DFT results

Within SevenNet-0 (machine-learned potential), Nb2GeO6 (P-3m1) is found to have a cell volume V (Z = 1) of 99.88 Å³. LuNbCo4 (F-43m) was studied in MACE-MPA-0 (machine-learned potential), where its volume of the conventional unit cell equals 331.6 Å³ and its number of formula units Z equals 4.